Calculated properties

* RbTe2O6 (Fd-3m): DFT-r2SCAN unit-cell volume (72 atoms) 1126 Å³, volume per atom 15.63 Å³
* Np (P4/nmm): DFT-r2SCAN unit-cell volume (4 atoms) 72.58 Å³
* Sn₂OBr₂ (C2/m): r2SCAN+rVV10 unit-cell volume (Z = 4) 588.8 Å³, volume per atom 29.44 Å³
* Cs₂CeW₃O₁₂ (R3̄m): DFT-r2SCAN unit-cell volume (hexagonal axes, 54 atoms) 895.3 Å³